Within DFT-r2SCAN, O₈RaRh₄ (R-3m) is found to have a plasma frequency of 1.52 eV, a rms Fermi velocity of 1.80 ×10⁵ m/s, a resistivity times mean free path of 41.3 ×10⁻¹⁶ Ω m², a lowest plasma frequency of 0.18 eV, a highest plasma frequency of 1.86 eV and a resistivity times mean free path along best axis of 27.8 ×10⁻¹⁶ Ω m².
Within DFT-HSE06, F₅HHfK₂ (Amm2) is found to have a calculated smallest direct gap of 6.705 eV and a median energy of the optical transitions of 14.03 eV.
AuAgCl6 (R-3) was studied in DFT (LDA), where its lowest optical phonon at the zone centre (negative if imaginary) equals 52.30 cm⁻¹.
Within r²SCAN+rVV10, a 2D slab of MnS₂ (R-3m) (2 layers) is found to have a cleavage energy of 0.22 J/m2.
Within DFT-r2SCAN, AgBaGa₂Ge (Imm2) is found to have a bulk modulus of 56 GPa.
Within r²SCAN+rVV10, SiS2-type BeI₂ (at 300 K) is found to have a cubic forces at classical thermal displacements percent of harmonic of 21, a four phonon percent of heat carrying phonons scattering of 21 and a tunnelling percent of conductivity of 6.
CrSn₂ (P6₂22) was studied in SevenNet-l3i5 (machine-learned potential) (remark: not the ground state), where its elastic constant C44 equals 11.49 GPa, its Poisson's ratio (Hill average) equals 0.363, its longitudinal speed of sound in a polycrystal equals 3.085 km/s, its transverse speed of sound in a polycrystal equals 1.429 km/s and its elastic Debye temperature equals 174.0 K.
MoTe₆V₂ (C2/m) was studied in r²SCAN+rVV10, where its mean Bader charge (V) equals 1.12 e, its mean Bader charge (Mo) equals 0.72 e and its mean Bader charge (Te) equals -0.49 e.
NPd₂Zr₄ (Fd-3m) (no spin) was studied in DFT-r2SCAN, where its volume equals 17.4 Å³/atom.
Within HSE06+D3, ordered Hg₀.₅Zn₀.₅B₂C₈N₈ (P-3m1) is found to have a calculated band gap with spin-orbit coupling of 6.30 eV, a density of 1.99 g/cm³ and an energy above competing phases of 651 meV/atom.
Within r²SCAN+rVV10, Ba2BeIn2Se6 (Cc) is found to have a density of 4.98 g/cm³, an energy above competing phases of 120 meV/atom and a cohesive energy of 4.00 eV/atom.
Within DFT-PBEsol, Ag₂Cs₂S₄Ti (C222) is found to have a lowest optical phonon at the zone centre (negative if imaginary) of 27.01 cm⁻¹, a mean electronic relative permittivity of 5.193 and a long-wavelength refractive index (mean over directions) of 2.279.